tetragonal ordered In0.2Al0.8N (I-4) by HSE06 hybrid DFT → cell volume V (20 atoms) 224.7 Å³
cubic BaSrZn (F-43m) by PET-MAD-S 1.6 (machine-learned potential) → cell volume V 502.7 Å³, number of formula units Z 4
orthorhombic YSc3BiTe3 (Amm2) by PET-MAD-S 1.6 (machine-learned potential) → cell volume V 430.7 Å³, number of formula units Z 2
B2 NiTi (Pm-3m) by DFT (PBE) → cell volume V (Z = 1) 27.29 Å³
orthorhombic In2GaAl4Sb7 (Imm2) by DFT (PBE) → cell volume V 891.9 Å³, number of atoms in the cell 28
monoclinic Cs2KInF4 (Cm) by r2SCAN meta-GGA → cell volume V (16 atoms) 398.3 Å³
hexagonal ZnS (P6_3mc) by MACE-MPA-0 (machine-learned potential) → cell volume V (Z = 14) 566.1 Å³
rhombohedral CdHg3SeTe3 (R3m) by Stillinger-Weber (force field) → cell volume V (hexagonal axes, 24 atoms) 774.4 Å³
hexagonal La2Pd4Ga3Al3 (P6/mmm) by DFT (PBEsol) → cell volume V 216.6 Å³, number of atoms in the cell 12
trigonal BaTa2O6 (P-31m) by DFT (PBE) → cell volume V (9 atoms) 144.0 Å³
tetragonal NaLiAg2HfS4 (P-42m) by rev-vdW-DF2 → cell volume V 224.7 Å³, number of atoms in the cell 9, volume per atom 24.96 Å³
rhombohedral Po (R-3m) by r2SCAN+rVV10 → cell volume V (hexagonal axes) 109.3 Å³, number of atoms in the cell 3, volume per atom 36.44 Å³
tetragonal HfNbTi3C5 (I4mm) by r2SCAN meta-GGA → cell volume V (20 atoms) 217.8 Å³
Cs2RhO3 (Immm) by r2SCAN meta-GGA → cell volume V 258.8 Å³, number of atoms in the cell 12
Rh2InPb (Fm-3m) by r2SCAN meta-GGA → cell volume V (Z = 4) 282.1 Å³
zinc blende GaAs by r2SCAN meta-GGA → cell volume V 181.9 Å³, number of formula units Z 4, volume per atom 22.74 Å³
Al3InGe4O14 (R-3m) by DFT (PBEsol) → cell volume V (hexagonal axes, 66 atoms) 634.7 Å³
fergusonite LuNbO4 (C2/c) by r2SCAN meta-GGA → cell volume V (Z = 4) 284.6 Å³, volume per atom 11.86 Å³
orthorhombic InGaAlN3 (Cmc2_1) by DFT (PBEsol) → cell volume V (24 atoms) 295.1 Å³
zinc blende AlP (F-43m) by DFT (PBEsol) → cell volume V (Z = 4) 163.8 Å³
tetragonal FeNi5 (P4/mmm) by EAM (force field) → cell volume V (Z = 1) 66.10 Å³, volume per atom 11.02 Å³
monoclinic AlP3O9 (P2_1/c) by r2SCAN+rVV10 → cell volume V 820.0 Å³, number of formula units Z 4
orthorhombic ordered Hf0.25Zr0.75N (Cmmm) by vdW-DF-C09 → cell volume V 188.9 Å³, number of atoms in the cell 16, volume per atom 11.81 Å³
tetragonal Nb2PtPd (P4/mmm) by optB88-vdW → cell volume V 65.65 Å³, number of formula units Z 1